Simulation summary

| Compound | Functional | Remark | Lattice thermal conductivity κL at room temperature [W/m-K] |
|---|---|---|---|
| amorphous Fe60Co20P20 | DFT (r2SCAN) | a learned potential made the glass; some cells are partly ordered; this method failed its lab check | 0.88 |
| a-Ni-Hf (22 at.% Hf, balance Ni) | DFT (r2SCAN) | a learned potential made the glass; some cells are partly ordered; this method failed its lab check | 0.64 |